DFT results

Fm-3m ZrC(100) on Pm-3m TlCl(100) by r2SCAN+rVV10 → minimum atom–atom distance between film and substrate 2.76 Å, interface dipole 0.831 eV
MgGeTe2 (P63mc) by MVS → hole effective mass (harmonic mean over directions) 0.786 m0